Calculated properties

Compound	Symmetry	Functional	Result
La8RuIn3	P63mc	r2SCAN	avg. Bader vol. (La) 28.1 Å³; avg. Bader vol. (Ru) 32.7 Å³; avg. Bader vol. (In) 42.0 Å³
Sn4 Sr1	Cmcm, No. 63	r2SCAN	avg. Bader vol. (Sr) 19.8 Å³; avg. Bader vol. (Sn) 31.3 Å³
Cr1 O6 Ra1 Te1	C2, No. 5	r2SCAN	avg. Bader vol. (Ra) 29.8 Å³; avg. Bader vol. (Cr) 6.9 Å³; avg. Bader vol. (Te) 8.8 Å³; avg. Bader vol. (O) 15.2 Å³
LaMg3Co8	R3m	r2SCAN	avg. Bader vol. (La) 19.9 Å³; avg. Bader vol. (Mg) 5.9 Å³; avg. Bader vol. (Co) 16.9 Å³
At4 O12 Si1	P-1, No. 2	r2SCAN	avg. Bader vol. (Si) 2.6 Å³; avg. Bader vol. (At) 16.0 Å³; avg. Bader vol. (O) 14.5 Å³
TaFeB3	Cmcm	r2SCAN	avg. Bader vol. (Ta) 10.8 Å³; avg. Bader vol. (Fe) 9.4 Å³; avg. Bader vol. (B) 7.8 Å³
Al1 Ga6 Y2	P-3m1, No. 164	r2SCAN	avg. Bader vol. (Y) 16.5 Å³; avg. Bader vol. (Ga) 20.9 Å³; avg. Bader vol. (Al) 11.1 Å³
As6 Ca3 Hf2 Ti1	C2/m, No. 12	r2SCAN	avg. Bader vol. (Ca) 13.6 Å³; avg. Bader vol. (Hf) 14.2 Å³; avg. Bader vol. (Ti) 10.9 Å³; avg. Bader vol. (As) 31.2 Å³